Computed values

We ran r²SCAN+U on Ac₂NiTcO₆ (#14) and found that its unit cell volume (20 atoms) is 258.0 Å³ and its volume per atom is 12.90 Å³.
When Cu₂SiS₃ (#44) is calculated with r2SCAN meta-GGA, the conventional cell volume (12 atoms) is 209.2 Å³.